[r²SCAN] V11FeB8 (space group P2/m): E_hull = 18 meV atom⁻¹, E_coh = 6.04 eV atom⁻¹, total density of states (TDOS) at E_F = 0.36 per eV per atom, band value of the electronic specific heat coefficient = 16.8 mJ/(mol K²), ρ = 6.03 g/cc
[r2SCAN+rVV10] Cs3OBr (space group No. 194): heat capacity C_v at 50 K = 80.0 J/(mol K), heat capacity C_v at 100 K = 103.5 J/(mol K), heat capacity C_v at 200 K = 117.5 J/(mol K), heat capacity C_v at 298 K = 121.0 J/(mol K), heat capacity C_v at 600 K = 124.0 J/(mol K), heat capacity C_v at 1000 K = 124.5 J/(mol K)
[PBEsol+DMFT] NbC2 (space group No. 191): γ_el = 3.411 mJ/(mol K²)
[r²SCAN] Ru5CuSi4 (space group P4/mmm): E_hull = 43 meV atom⁻¹, E_coh = 5.89 eV atom⁻¹, total density of states (TDOS) at E_F = 0.58 per eV per atom, band value of the electronic specific heat coefficient = 13.7 mJ/(mol K²), ρ = 9.09 g/cc
[r2SCAN+rVV10] Cu2PtTe6 (space group P-31m): E_hull = 22 meV atom⁻¹, E_coh = 3.42 eV atom⁻¹, total density of states (TDOS) at E_F = 0.40 per eV per atom, band value of the electronic specific heat coefficient = 8.55 mJ/(mol K²), ρ = 8.41 g/cc, DFT+SOC formation energy = -0.146 eV atom⁻¹
[r²SCAN] Ta2V3Sn (space group No. 194): E_hull = 57 meV atom⁻¹, E_coh = 5.61 eV atom⁻¹, total density of states (TDOS) at E_F = 1.26 per eV per atom, band value of the electronic specific heat coefficient = 17.82 mJ/(mol K²), ρ = 10.95 g/cc, DFT+SOC formation energy = -0.085 eV atom⁻¹
[r2SCAN, harmonic] Ti3N5 (space group No. 129): first phonon band gap edge ratio from r2SCAN (upper/lower, 1 when there is no gap) = 3.05, ZPVE (r²SCAN) = 80.6 meV atom⁻¹, r2SCAN vibrational entropy at 298 K = 128.8 J/(mol K)
[r²SCAN] Mn3Pd4Pt (space group Cmmm): E_hull = 27 meV atom⁻¹, E_coh = 4.48 eV atom⁻¹, total density of states (TDOS) at E_F = 0.39 per eV per atom, band value of the electronic specific heat coefficient = 7.28 mJ/(mol K²), ρ = 10.97 g/cc, DFT+SOC formation energy = -0.496 eV atom⁻¹
[PBEsol+DMFT] Ni5SbTe2 (space group No. 139), under an applied pressure of 2 GPa: γ_el = 16.056 mJ/(mol K²)
[r²SCAN] CaRuIrGa2 (space group P4/nmm): E_hull = 83 meV atom⁻¹, E_coh = 4.71 eV atom⁻¹, total density of states (TDOS) at E_F = 0.45 per eV per atom, band value of the electronic specific heat coefficient = 5.25 mJ/(mol K²), ρ = 8.69 g/cc, DFT+SOC formation energy = -0.460 eV atom⁻¹
[r²SCAN] Fe2Al9 (space group No. 14): equilibrium volume at 300 K = 15.26 Å³/atom, ρ(300 K) = 3.51 g/cc, static bulk modulus = 100 GPa, bulk modulus of elasticity at 0 K = 96 GPa, bulk modulus of elasticity at 300 K = 91 GPa, isobaric heat capacity at 300 K = 252 J/(mol K)
[r²SCAN] La6ZnGe (space group No. 139): E_hull = 93 meV atom⁻¹, E_coh = 3.91 eV atom⁻¹, total density of states (TDOS) at E_F = 0.78 per eV per atom, band value of the electronic specific heat coefficient = 14.72 mJ/(mol K²), ρ = 6.61 g/cc
[r²SCAN] CsNiPu2S4 (space group No. 63): E_hull = 1 meV atom⁻¹, E_coh = 4.68 eV atom⁻¹, total density of states (TDOS) at E_F = 0.34 per eV per atom, band value of the electronic specific heat coefficient = 6.40 mJ/(mol K²), ρ = 6.70 g/cc, DFT+SOC formation energy = -1.700 eV atom⁻¹
[r²SCAN] ZnGeO3 (space group Pnma): heat capacity C_v at 50 K = 11.5 J/(mol K), heat capacity C_v at 100 K = 35.0 J/(mol K), heat capacity C_v at 200 K = 72.5 J/(mol K), heat capacity C_v at 298 K = 93.0 J/(mol K), heat capacity C_v at 600 K = 115.0 J/(mol K), heat capacity C_v at 1000 K = 121.0 J/(mol K)
[r2SCAN+rVV10] Rb3Ce2PaTe6 (space group No. 12): E_hull = 11 meV atom⁻¹, E_coh = 4.24 eV atom⁻¹, total density of states (TDOS) at E_F = 0.66 per eV per atom, band value of the electronic specific heat coefficient = 18.7 mJ/(mol K²), ρ = 5.39 g/cc, DFT+SOC formation energy = -1.473 eV atom⁻¹
[r²SCAN] PbB2O3F2 (space group No. 157): vibrational entropy S_vib at T = 50 K = 13.6 J/(mol K), vibrational entropy S_vib at T = 100 K = 39.2 J/(mol K), vibrational entropy S_vib at T = 200 K = 87.2 J/(mol K), vibrational entropy S_vib at T = 298 K = 129.6 J/(mol K), vibrational entropy S_vib at T = 600 K = 232.0 J/(mol K), vibrational entropy S_vib at T = 1000 K = 324.0 J/(mol K)